Simulation summary

Rh$_{2}$Pd$_{3}$, slab cut parallel to the (0001) plane, around 11 Å thick, {111} surface in the parent cubic setting by DFT-LDA -> WF 5.6 eV